Calculated properties

monoclinic SeO₂ (Cc, no. 9) by r2SCAN + SOC → valence spin splitting 4 meV, conduction spin splitting 10 meV
film of CsGeI₃ (112̄0) on BaZnF₄ (010) by r2SCAN+rVV10 → work of separation 0.21 J/m², shortest distance across 3.28 Å, interface dipole -0.09 eV